{"formula": "tetragonal Na2InGaSe4", "sg": "No. 82", "xc": "AK13", "harmonic mean of the directional hole effective masses [m_0]": 1.073}
{"formula": "tetragonal sodium metaborate", "sg": "No. 122", "xc": "rSCAN", "remark": "doubtful", "harmonic mean of the directional hole effective masses [m_0]": 1.728}